Computed values

Formula, Symmetry, Method, Result
monoclinic Cu3O12V4Y, #12, r2SCAN+U, unscreened plasma energy of free electrons 1.43 eV; least unscreened plasma energy over polarisations 0.62 eV; lowest plasmon 11.61 eV; sunlight absorbed by an opaque piece 74 %; daylight through a 10 nm film 66 %; width of hyperbolic range 0.11 eV
tetragonal CoFeIr2, #123, r2SCAN, unscreened plasma energy of free electrons 4.33 eV; plasmonic quality −ε1/ε2 at 633 nm 0.32; sunlight absorbed by an opaque piece 29 %; daylight through a 10 nm film 9 %; mean interband ε2 from 800 to 2500 nm 72
tetragonal AgF3Rb, #140, r2SCAN, unscreened plasma energy of free electrons 2.57 eV; least unscreened plasma energy over polarisations 2.27 eV; lowest plasmon 2.72 eV; width of clear window above plasmon 7.60 eV; mean interband ε2 from 800 to 2500 nm 9.3
Pd7ZnP2, I4/mmm, r2SCAN, unscreened plasma energy of free electrons 4.68 eV; least unscreened plasma energy over polarisations 4.46 eV; lowest plasmon 16.42 eV; plasmonic quality −ε1/ε2 at 633 nm 0.37; sunlight absorbed by an opaque piece 40 %; daylight through a 10 nm film 28 %
orthorhombic GaLa4Ni3, #25, r2SCAN, unscreened plasma energy of free electrons 2.82 eV; least unscreened plasma energy over polarisations 2.06 eV; lowest plasmon 11.76 eV; plasmonic quality −ε1/ε2 at 633 nm 0.12; sunlight absorbed by an opaque piece 40 %; daylight through a 10 nm film 23 %
orthorhombic AlIrLaZn2, #44, r2SCAN, unscreened plasma energy of free electrons 4.89 eV; least unscreened plasma energy over polarisations 3.37 eV; lowest plasmon 13.79 eV; plasmonic quality −ε1/ε2 at 633 nm 0.65; sunlight absorbed by an opaque piece 33 %; daylight through a 10 nm film 31 %
hexagonal AmMg3P3, #194, r2SCAN, unscreened plasma energy of free electrons 1.72 eV; least unscreened plasma energy over polarisations 0.07 eV; lowest plasmon 15.20 eV; sunlight absorbed by an opaque piece 73 %; daylight through a 10 nm film 70 %; width of hyperbolic range 0.12 eV
SrLa2Ir9, R-3m, r2SCAN, unscreened plasma energy of free electrons 3.03 eV; least unscreened plasma energy over polarisations 2.88 eV; plasmonic quality −ε1/ε2 at 633 nm 0.18; sunlight absorbed by an opaque piece 37 %; daylight through a 10 nm film 16 %; width of hyperbolic range 0.00 eV
hexagonal C2GaIrV4, #187, r2SCAN, unscreened plasma energy of free electrons 3.36 eV; least unscreened plasma energy over polarisations 1.92 eV; lowest plasmon 13.28 eV; plasmonic quality −ε1/ε2 at 633 nm 0.00; sunlight absorbed by an opaque piece 39 %; daylight through a 10 nm film 15 %
orthorhombic Ga3LaZr, #63, r2SCAN, unscreened plasma energy of free electrons 2.89 eV; least unscreened plasma energy over polarisations 1.62 eV; lowest plasmon 13.78 eV; sunlight absorbed by an opaque piece 49 %; daylight through a 10 nm film 27 %; width of hyperbolic range 0.00 eV
hexagonal Ga3RhRu2Sc3, #189, r2SCAN, unscreened plasma energy of free electrons 3.19 eV; lowest plasmon 14.89 eV; sunlight absorbed by an opaque piece 42 %; daylight through a 10 nm film 26 %; width of hyperbolic range 0.00 eV; mean interband ε2 from 800 to 2500 nm 47
tetragonal Cu2ZnZr3, #123, r2SCAN, unscreened plasma energy of free electrons 3.33 eV; least unscreened plasma energy over polarisations 3.02 eV; lowest plasmon 14.67 eV; plasmonic quality −ε1/ε2 at 633 nm 0.08; sunlight absorbed by an opaque piece 43 %; daylight through a 10 nm film 26 %
tetragonal Au5GeIn, #123, r2SCAN, unscreened plasma energy of free electrons 7.56 eV; least unscreened plasma energy over polarisations 6.82 eV; plasmonic quality −ε1/ε2 at 633 nm 1.0; sunlight absorbed by an opaque piece 25 %; daylight through a 10 nm film 27 %; width of hyperbolic range 0.00 eV
tetragonal In3RhTi4, #123, r2SCAN, unscreened plasma energy of free electrons 2.95 eV; least unscreened plasma energy over polarisations 1.60 eV; lowest plasmon 13.32 eV; sunlight absorbed by an opaque piece 45 %; daylight through a 10 nm film 25 %; width of hyperbolic range 0.00 eV
hexagonal Al3Cu3Ni2, #189, r2SCAN, unscreened plasma energy of free electrons 5.74 eV; least unscreened plasma energy over polarisations 5.67 eV; lowest plasmon 16.91 eV; plasmonic quality −ε1/ε2 at 633 nm 0.27; sunlight absorbed by an opaque piece 37 %; daylight through a 10 nm film 22 %
cubic AuS4Zr2, #227, r2SCAN, unscreened plasma energy of free electrons 2.87 eV; lowest plasmon 18.84 eV; sunlight absorbed by an opaque piece 66 %; daylight through a 10 nm film 38 %; mean interband ε2 from 800 to 2500 nm 2.3